Simulation summary

formula; space group; method; result
copper gallium telluride Cu3GaTe4; R3m, #160; r²SCAN+rVV10; "occupied Te 5s band center relative to the Fermi level -11.54 eV; 5p orbital population per Te atom (occupied states) 4.5; occupied Te 5p band center relative to the Fermi level -3.11 eV"
C1 Fe2 Nd2 Si2; C2/m, #12; DFT-r2SCAN; occupied C 2p band center relative to the Fermi level -3.51 eV
Ag2 Au1 Se4 Si1; I-42m, #121; r²SCAN+rVV10; occupied Se 4p band center relative to the Fermi level -3.28 eV
Hf4ZnC2P; P-6m2; DFT-r2SCAN; occupied P 3p band center relative to the Fermi level -3.26 eV
calcium indium arsenide CaIn2As; Amm2, #38; r²SCAN+rVV10; occupied As 4p band center relative to the Fermi level -2.66 eV
C20H8NiS12; P-1, #2; r²SCAN+rVV10; occupied S 3p band center relative to the Fermi level -4.89 eV
MgGaBi; Pnma; r²SCAN+rVV10; occupied Bi 6p band center relative to the Fermi level -2.93 eV
Na4Bi3MnSe8; R-3m; r²SCAN+rVV10; occupied Se 4p band center relative to the Fermi level -2.17 eV
cobalt indium tantalum selenide CoInTaSe3; P2_1/m, #11; DFT-r2SCAN; "occupied Ta 5d band center relative to the Fermi level -3.59 eV; 4p orbital population per Se atom (occupied states) 4.5; occupied Se 4p band center relative to the Fermi level -4.18 eV"
thallium cobalt bromide Tl3CoBr6; Cmc2_1, #36; r²SCAN+U+rVV10; occupied Br 4p band center relative to the Fermi level -1.95 eV
Sr2Sn2AsP; P4mm; r²SCAN+rVV10; "occupied As 4p band center relative to the Fermi level -1.98 eV; 3p orbital population per P atom (occupied states) 4.5; occupied P 3p band center relative to the Fermi level -2.02 eV"
EuNi5As3; Cmcm; DFT-r2SCAN; "occupied As 4s band center relative to the Fermi level -12.44 eV; 4p orbital population per As atom (occupied states) 3.8; occupied As 4p band center relative to the Fermi level -4.81 eV"
PaSb2 (protactinium diantimonide); P4/nmm, #129; r²SCAN+rVV10; occupied Sb 5p band center relative to the Fermi level -2.94 eV
C1 La6 Se5; C2/m, #12; r²SCAN+rVV10; occupied Se 4p band center relative to the Fermi level -4.22 eV